DFT results

r2SCAN predicts that VW4Mo4 [Fmmm] has a unscreened plasma energy of free electrons of 7.13 eV, a least unscreened plasma energy over polarisations of 6.88 eV, a lowest plasmon of 10.91 eV, a plasmonic quality −ε1/ε2 at 633 nm of 0.02, a sunlight absorbed by an opaque piece of 36 % and a daylight through a 10 nm film of 17 %.